a tetragonal MgAs4(100)/tetragonal AgAlS2(110) heterostructure was studied in r2SCAN+rVV10 with HSE06 band edges, where its VBO (MgAs4 − AgAlS2) equals 1.59 eV and its CBO (MgAs4 − AgAlS2) equals -0.200 eV.
Within HSE06 hybrid DFT, I-42d AgGaS2(101) on I-42d CuAlSe2(101) (remark: not checked against measurements) is found to have a VBO (AgGaS2 − CuAlSe2) of -0.66 eV and a CBO (AgGaS2 − CuAlSe2) of -0.69 eV.
Within r2SCAN+rVV10 with HSE06 band edges, a cubic ZnSe(111)A/orthorhombic La3TaO7(110) heterostructure is found to have a VBO (ZnSe − La3TaO7) of 1.59 eV and a CBO (ZnSe − La3TaO7) of -0.994 eV.
an anti-Ruddlesden–Popper Ca4Bi2O(001)/monoclinic HfO2(11-1) heterostructure was studied in r2SCAN+rVV10 with HSE06 band edges, where its VBO (Ca4Bi2O − HfO2) equals 4.77 eV and its CBO (Ca4Bi2O − HfO2) equals 0.03 eV.
Within r2SCAN+rVV10 with HSE06 band edges, a monoclinic Cu2SiSe3(010)/rhombohedral RbDyO2(10-14) heterostructure (remark: 4f levels left out) is found to have a VBO (Cu2SiSe3 − RbDyO2) of 1.80 eV and a CBO (Cu2SiSe3 − RbDyO2) of -1.82 eV.
Within HSE06 hybrid DFT, F-43m ZnSe(110) on P-4m2 Ga2AsP(112) [zincblende (110)], fit 2 (remark: not checked against measurements) is found to have a VBO (ZnSe − Ga2AsP) of -0.81 eV and a CBO (ZnSe − Ga2AsP) of -0.23 eV.
a cubic ScAuSn(110)/cubic ZrO2(110) heterostructure was studied in r2SCAN+rVV10 with HSE06 band edges, where its VBO (ScAuSn − ZrO2) equals 4.40 eV and its CBO (ScAuSn − ZrO2) equals -0.44 eV.
a rhombohedral KPrS2(10-11)/monoclinic Cu2SiSe3(010) heterostructure was studied in r2SCAN+rVV10 with HSE06 band edges (remark: 4f levels left out), where its VBO (KPrS2 − Cu2SiSe3) equals -1.00 eV and its CBO (KPrS2 − Cu2SiSe3) equals 0.66 eV.